First-principles data

When Na2Al2SiS6 (Cc) is calculated with r2SCAN, the field gradient Vzz (Si) is -1.08 ×10²¹ V/m² and the field gradient's asymmetry (Si) is 0.52.

When Ag5TeSe2 (I4/mmm) is calculated with r2SCAN+rVV10, the field gradient Vzz (Te) is -5.57 ×10²¹ V/m², the field gradient's asymmetry (Te) is 0.00, the field gradient Vzz (Se) is 5.67 ×10²¹ V/m² and the field gradient's asymmetry (Se) is 0.00.

We ran r2SCAN+rVV10 on Rb3Y2ScS6 (C2/m) and found that its field gradient Vzz (Y) is 2.50 ×10²¹ V/m², its field gradient's asymmetry (Y) is 0.03, its field gradient Vzz (Sc) is 0.41 ×10²¹ V/m², its field gradient's asymmetry (Sc) is 0.21, its quadrupole coupling size (Sc) is 2.16 MHz and its highest NQR line (Sc) is 0.461 MHz.

We ran r2SCAN on Hf4IrBi2 (I4/mcm) and found that its field gradient Vzz (Hf) is 17.3 ×10²¹ V/m², its quadrupole coupling size (Hf) is 1410 MHz, its highest NQR line (Hf) is 302 MHz and its field gradient Vzz (Bi) is 19.4 ×10²¹ V/m².

When Mg(BC4N4)2·2H2O (I-42d) is calculated with r2SCAN+rVV10, the field gradient Vzz (Mg) is -1.32 ×10²¹ V/m², the field gradient's asymmetry (Mg) is 0.00, the quadrupole coupling size (Mg) is 6.37 MHz, the highest NQR line (Mg) is 1.91 MHz, the field gradient Vzz (B) is 0.149 ×10²¹ V/m² and the field gradient's asymmetry (B) is 0.81.

When Fr3Bi2Cl9 (P-3m1) is calculated with r2SCAN+rVV10, the field gradient Vzz (Bi) is -4.50 ×10²¹ V/m², the field gradient's asymmetry (Bi) is 0.00, the quadrupole coupling size (Bi) is 45.9 MHz and the highest NQR line (Bi) is 7.65 MHz.

When ZnMnScS4 (Imma) is calculated with r2SCAN, the field gradient Vzz (Zn) is -1.28 ×10²¹ V/m², the field gradient's asymmetry (Zn) is 0.24, the quadrupole coupling size (Zn) is 3.79 MHz, the highest NQR line (Zn) is 1.12 MHz, the field gradient Vzz (Mn) is 1.60 ×10²¹ V/m² and the field gradient's asymmetry (Mn) is 0.19.

We ran r2SCAN on LaRh6Ge3Sb (P-6m2) and found that its field gradient Vzz (La) is -6.74 ×10²¹ V/m², its field gradient's asymmetry (La) is 0.00, its quadrupole coupling size (La) is 33.6 MHz, its highest NQR line (La) is 7.20 MHz, its field gradient Vzz (Ge) is 7.69 ×10²¹ V/m² and its field gradient's asymmetry (Ge) is 0.40.

We ran r2SCAN on YCuMo2O8 (P1) and found that its field gradient Vzz (Y) is 8.88 ×10²¹ V/m², its field gradient's asymmetry (Y) is 0.22, its field gradient Vzz (Cu) is -7.19 ×10²¹ V/m², its field gradient's asymmetry (Cu) is 0.38, its quadrupole coupling size (Cu) is 38.2 MHz and its highest NQR line (Cu) is 19.6 MHz.

When MgAl5S8 (F-43m) is calculated with r2SCAN, the field gradient Vzz (Mg) is 0.00 ×10²¹ V/m².

We ran r2SCAN+U on ludwigite-type Cu2FeO2(BO3) and found that its field gradient Vzz (Fe) is -3.57 ×10²¹ V/m², its field gradient's asymmetry (Fe) is 0.76, its field gradient Vzz (B) is 2.59 ×10²¹ V/m², its field gradient's asymmetry (B) is 0.05, its quadrupole coupling size (B) is 2.54 MHz and its highest NQR line (B) is 1.27 MHz.

We ran r2SCAN on Sc4Se3S2 (C2/m) and found that its field gradient Vzz (S) is -0.59 ×10²¹ V/m², its field gradient's asymmetry (S) is 0.65, its quadrupole coupling size (S) is 0.982 MHz and its highest NQR line (S) is 0.525 MHz.

We ran r2SCAN on Sr2Rh3Ga (R-3m) and found that its field gradient Vzz (Sr) is 1.69 ×10²¹ V/m², its field gradient's asymmetry (Sr) is 0.00, its quadrupole coupling size (Sr) is 12.5 MHz, its highest NQR line (Sr) is 2.08 MHz, its field gradient Vzz (Rh) is -7.95 ×10²¹ V/m² and its field gradient's asymmetry (Rh) is 0.41.

When Ba2TeS4 (P21/m) is calculated with r2SCAN+rVV10, the field gradient Vzz (Te) is -32.7 ×10²¹ V/m² and the field gradient's asymmetry (Te) is 0.20.

We ran r2SCAN on Y2Ni2Cu (Immm) and found that its field gradient Vzz (Y) is 4.89 ×10²¹ V/m², its field gradient's asymmetry (Y) is 0.61, its field gradient Vzz (Ni) is 5.69 ×10²¹ V/m², its field gradient's asymmetry (Ni) is 0.30, its quadrupole coupling size (Ni) is 22.3 MHz and its highest NQR line (Ni) is 11.3 MHz.

We ran r2SCAN on Tl3AcOs2O9 (P-3m1) and found that its field gradient Vzz (Ac) is -40.8 ×10²¹ V/m² and its field gradient's asymmetry (Ac) is 0.13.